First-principles data

According to r2SCANh, zinc aluminate spinel [Fd-3m, no. 227] has a magnetic moment of 0.00 μ_B/atom.
According to r2SCAN with HSE06 band edges, a barium dopant on a potassium site in K2TiO3 (potassium metatitanate) [Cmcm, no. 63] (remark: further charges may be stable) has an E_ZPL (hole capture, initial charge 0) of 4.19 eV, a lattice relaxation energy for hole capture by the 0 charge state of 0.96 eV, an average vibrational quantum for hole capture by a center of charge 0 of 74 meV, a lower bound on the Huang–Rhys factor S for hole capture in charge state 0 of 13.1, a classical barrier ΔEb for non-radiative hole capture in the 0 charge state of 2.71 eV and an emission maximum assuming radiative hole capture by a center of charge 0 of 3.23 eV.
At the r2SCAN+rVV10 level, Cs2Cd3I8 [Cm, no. 8] shows a Cd–I nearest-neighbor distance of 2.73 Å and a Cs–I nearest-neighbor distance of 3.83 Å.
At the r2SCAN+rVV10 with HSE06 band edges level, 4H SiC(10-10) contacted by cubic Ag(100) (remark: this method failed a lab check: a barrier's change between two metals on one substrate) shows an electron barrier height of 1.91 eV and a hole barrier height of 1.23 eV.
According to r²SCAN, Ta2Rh5Ga [Pbam, no. 55] has a Fermi-level density of states g(EF) in the presence of SOC of 0.13 per eV per atom.
According to r2SCAN+rVV10, the rock salt-type TaC(110)/Cr(110) interface has an ideal work of separation (W_sep) of 4.60 J/m2, an adhesion work (no more than twice the surface energy of the metal) of 4.60 J/m2, an equilibrium wetting angle θeq of 62.1 ° and an interfacial distance of 1.80 Å.
According to r2SCAN+rVV10, amorphous Hf0.91Si0.09O2 (remark: a learned potential made the glass) has a κ_min (Cahill-Pohl, 300 K) of 0.93 W/m·K, a Cahill-Pohl lower limit to the thermal conductivity at high T of 1.0 W/m·K, a vL of 4.90 km/s and a transverse sound speed cT of 2.57 km/s.
At the r²SCAN level, RbPu2F7 [Cmmm, no. 65] shows a formation enthalpy of -3.87 eV atom⁻¹.